First-principles data

1. SnPd3Sc4 [R-3m]: r2SCAN energy above the convex hull 38 meV per atom, atomization energy per atom 4.80 eV/atom, density of states at the Fermi level 0.65 per eV per atom, band-structure Sommerfeld coefficient γ_band 12.32 mJ/(mol K²), volumetric mass density 6.75 g/cm^3, DFT+SOC formation energy -0.835 eV/atom
2. Sn5Tl2La3 [Cmmm]: r2SCAN energy above the convex hull 14 meV per atom, atomization energy per atom 3.85 eV/atom, density of states at the Fermi level 0.56 per eV per atom, band-structure Sommerfeld coefficient γ_band 13.3 mJ/(mol K²), volumetric mass density 8.08 g/cm^3, DFT+SOC formation energy -0.638 eV/atom
3. ScNi2B2 [I4/mmm]: r2SCAN energy above the convex hull 17 meV per atom, atomization energy per atom 5.75 eV/atom, density of states at the Fermi level 0.60 per eV per atom, band-structure Sommerfeld coefficient γ_band 7.10 mJ/(mol K²), volumetric mass density 6.05 g/cm^3
4. Al3Ba4Ge5 [P-6m2]: r2SCAN energy above the convex hull 34 meV per atom, atomization energy per atom 3.76 eV/atom, density of states at the Fermi level 0.41 per eV per atom, band-structure Sommerfeld coefficient γ_band 11.6 mJ/(mol K²), volumetric mass density 4.85 g/cm^3
5. Ti3GaC [Cmmm]: r2SCAN energy above the convex hull 83 meV per atom, atomization energy per atom 5.58 eV/atom, density of states at the Fermi level 0.53 per eV per atom, band-structure Sommerfeld coefficient γ_band 6.25 mJ/(mol K²), volumetric mass density 5.21 g/cm^3
6. VRhNiS4 [Imma]: r2SCAN energy above the convex hull 22 meV per atom, atomization energy per atom 4.59 eV/atom, density of states at the Fermi level 0.55 per eV per atom, band-structure Sommerfeld coefficient γ_band 9.10 mJ/(mol K²), volumetric mass density 4.89 g/cm^3
7. Cu2RhMg3 [P-3m1]: r2SCAN energy above the convex hull 60 meV per atom, atomization energy per atom 3.28 eV/atom, density of states at the Fermi level 0.36 per eV per atom, band-structure Sommerfeld coefficient γ_band 5.16 mJ/(mol K²), volumetric mass density 5.59 g/cm^3
8. AlAuCa [P4/nmm]: r2SCAN energy above the convex hull 38 meV per atom, atomization energy per atom 3.75 eV/atom, density of states at the Fermi level 0.48 per eV per atom, band-structure Sommerfeld coefficient γ_band 3.39 mJ/(mol K²), volumetric mass density 6.60 g/cm^3, DFT+SOC formation energy -0.744 eV/atom
9. SnLiK [I4/mmm]: r2SCAN energy above the convex hull 10 meV per atom, atomization energy per atom 2.24 eV/atom, density of states at the Fermi level 0.22 per eV per atom, band-structure Sommerfeld coefficient γ_band 1.59 mJ/(mol K²), volumetric mass density 2.78 g/cm^3, DFT+SOC formation energy -0.351 eV/atom
10. Ca2YSn9 [P4/mmm]: r2SCAN energy above the convex hull 55 meV per atom, atomization energy per atom 3.52 eV/atom, density of states at the Fermi level 0.38 per eV per atom, band-structure Sommerfeld coefficient γ_band 10.8 mJ/(mol K²), volumetric mass density 6.52 g/cm^3, DFT+SOC formation energy -0.378 eV/atom
11. RhFeHfSc [P4mm]: r2SCAN energy above the convex hull 86 meV per atom, atomization energy per atom 5.67 eV/atom, density of states at the Fermi level 0.28 per eV per atom, band-structure Sommerfeld coefficient γ_band 2.64 mJ/(mol K²), volumetric mass density 9.86 g/cm^3, DFT+SOC formation energy -0.552 eV/atom
12. Sn6PdLa2 [Amm2]: r2SCAN energy above the convex hull 27 meV per atom, atomization energy per atom 4.14 eV/atom, density of states at the Fermi level 0.28 per eV per atom, band-structure Sommerfeld coefficient γ_band 5.94 mJ/(mol K²), volumetric mass density 7.35 g/cm^3, DFT+SOC formation energy -0.641 eV/atom
13. Ir3ZrSc2 [P4/mmm]: r2SCAN energy above the convex hull 32 meV per atom, atomization energy per atom 6.89 eV/atom, density of states at the Fermi level 0.39 per eV per atom, band-structure Sommerfeld coefficient γ_band 5.58 mJ/(mol K²), volumetric mass density 12.33 g/cm^3, DFT+SOC formation energy -1.022 eV/atom
14. PtCu4O5 [P2/m]: r2SCAN energy above the convex hull 12 meV per atom, atomization energy per atom 4.27 eV/atom, density of states at the Fermi level 0.28 per eV per atom, band-structure Sommerfeld coefficient γ_band 6.7 mJ/(mol K²), volumetric mass density 7.85 g/cm^3, DFT+SOC formation energy -0.720 eV/atom
15. RuReTa3 [P4/mmm]: r2SCAN energy above the convex hull 56 meV per atom, atomization energy per atom 7.91 eV/atom, density of states at the Fermi level 0.57 per eV per atom, band-structure Sommerfeld coefficient γ_band 6.70 mJ/(mol K²), volumetric mass density 16.85 g/cm^3, DFT+SOC formation energy -0.375 eV/atom
16. Zn3AuAg4Sr2 [P-4m2]: r2SCAN energy above the convex hull 83 meV per atom, atomization energy per atom 2.53 eV/atom, density of states at the Fermi level 0.43 per eV per atom, band-structure Sommerfeld coefficient γ_band 10.1 mJ/(mol K²), volumetric mass density 7.51 g/cm^3, DFT+SOC formation energy -0.240 eV/atom
17. Zn3La4Ge [P4/mmm]: r2SCAN energy above the convex hull 90 meV per atom, atomization energy per atom 3.44 eV/atom, density of states at the Fermi level 0.96 per eV per atom, band-structure Sommerfeld coefficient γ_band 18.16 mJ/(mol K²), volumetric mass density 6.42 g/cm^3
18. SnAlAu4Li2 [R-3m]: r2SCAN energy above the convex hull 1 meV per atom, atomization energy per atom 3.42 eV/atom, density of states at the Fermi level 0.26 per eV per atom, band-structure Sommerfeld coefficient γ_band 4.96 mJ/(mol K²), volumetric mass density 11.79 g/cm^3, DFT+SOC formation energy -0.461 eV/atom
19. Al3AuSc6 [P21/m]: r2SCAN energy above the convex hull 61 meV per atom, atomization energy per atom 4.29 eV/atom, density of states at the Fermi level 0.65 per eV per atom, band-structure Sommerfeld coefficient γ_band 15.4 mJ/(mol K²), volumetric mass density 4.42 g/cm^3, DFT+SOC formation energy -0.467 eV/atom
20. A15 Mo3Pt [Pm-3n]: r2SCAN energy above the convex hull 70 meV per atom, atomization energy per atom 5.75 eV/atom, density of states at the Fermi level 0.94 per eV per atom, band-structure Sommerfeld coefficient γ_band 8.84 mJ/(mol K²), volumetric mass density 12.95 g/cm^3, DFT+SOC formation energy -0.108 eV/atom
21. Mn2TbSi2 [I4/mmm]: r2SCAN energy above the convex hull 0.0 meV per atom, density of states at the Fermi level 0.62 per eV per atom, band-structure Sommerfeld coefficient γ_band 7.25 mJ/(mol K²), volumetric mass density 6.49 g/cm^3, net magnetisation without the 4f contribution 0.00 μB per formula unit
22. Sn3Pd5La2 [Ibam]: r2SCAN energy above the convex hull 53 meV per atom, atomization energy per atom 4.61 eV/atom, density of states at the Fermi level 0.68 per eV per atom, band-structure Sommerfeld coefficient γ_band 16.0 mJ/(mol K²), volumetric mass density 8.82 g/cm^3, DFT+SOC formation energy -0.791 eV/atom
23. RhMnSi [Pnma]: r2SCAN energy above the convex hull 0.0 meV per atom, atomization energy per atom 5.17 eV/atom, density of states at the Fermi level 0.26 per eV per atom, band-structure Sommerfeld coefficient γ_band 1.86 mJ/(mol K²), volumetric mass density 7.40 g/cm^3
24. Au8ZnIn2 [Immm]: r2SCAN energy above the convex hull 16 meV per atom, atomization energy per atom 3.20 eV/atom, density of states at the Fermi level 0.28 per eV per atom, band-structure Sommerfeld coefficient γ_band 7.4 mJ/(mol K²), volumetric mass density 15.01 g/cm^3, DFT+SOC formation energy -0.143 eV/atom